| Crystal | Space group | Case | Theory | Remark | Result |
|---|---|---|---|---|---|
| beta-gallium oxide | C2/m | Be–N complex (Be_Ga–N_O) | HSE06 | Be_Ga–N_O(+2) has rearranged away from the named sites; the host may rearrange around Be_Ga–N_O(+2); another spin is within 0.1 eV | M_tot (q = +2) 2 μB |
| hexagonal gallium nitride | - | S–H complex (S_N–H_i) | HSE06 | - | M_tot (q = +2) 0 μB; M_tot (q = 0) 0 μB |
| monoclinic zirconia | - | Cl–Y complex (Cl_O–Y_Zr) | HSE06 | - | M_tot (q = +4) 0 μB; M_tot (q = 0) 0 μB; M_tot (q = -1) 1 μB |
| zinc-blende cadmium telluride | - | In–H complex (In_Cd–H_i) | HSE06 | - | M_tot (q = +2) 0 μB; M_tot (q = 0) 0 μB |
| 4H-silicon carbide | P6_3mc | P substituting for C | HSE06 | - | M_tot (q = +1) 0 μB |
| hexagonal lanthanum oxide | P-3m1 | F–O complex (F_O–O_i) | HSE06 | the host may rearrange around F_O–O_i(-3); another spin is within 0.1 eV | M_tot (q = -3) 2 μB |
| ZB gallium arsenide | - | N–S complex (N_As–S_As) | HSE06 | the host may rearrange around N_As–S_As(-1) | M_tot (q = -1) 0 μB |
| HfZrO4 | Pc | Ti on Hf's site next to Y on Zr's site, an ordered alloy | HSE06 | the host may rearrange around Ti_Hf–Y_Zr(+1) | M_tot (q = +1) 2 μB |
| monoclinic HfO2 | P21/c | Nb on Hf's site next to S on O's site | HSE06 | a level of Nb_Hf–S_O may be missing | M_tot (q = +5) 0 μB; M_tot (q = +3) 0 μB; M_tot (q = +1) 0 μB; M_tot (q = 0) 1 μB; M_tot (q = -1) 2 μB |
| hexagonal boron nitride | - | Mg–vacancy complex (Mg_B–Vac_B) | HSE06 | Mg_B–v_B(-1) has rearranged away from the named sites; Mg_B–v_B can rearrange into a lower defect | M_tot (q = -1) 1 μB |
| c-silicon | - | Bi–H complex (Bi_Si–H_i) | HSE06 | - | M_tot (q = 0) 0 μB |
| rhombohedral LaAlO3 | R-3c | vacancy of Al next to a vacancy of O | HSE06 | the host may rearrange around v_Al–v_O(+3); a level of v_Al–v_O may be missing | M_tot (q = +3) 2 μB |
| corundum (alumina) | - | C–C complex (C_O–C_O) | HSE06 | C_O–C_O(-4) may not be converged; a level of C_O–C_O may be missing | M_tot (q = -4) 0 μB |
| wurtzite aluminum nitride | P6_3mc | O–S complex (O_N–S_N) | HSE06 | - | M_tot (q = +2) 0 μB; M_tot (q = 0) 0 μB |
| alpha-quartz silica | P3_221 | vacancy–H complex (Vac_Si–H_i) | HSE06 | v_Si–H_i(-1) may not be converged | M_tot (q = -1) 0 μB |
| ZnTe | F-43m | N on Te's site next to a vacancy of Te | HSE06 | N_Te–v_Te can rearrange into a lower defect | M_tot (q = +1) 0 μB |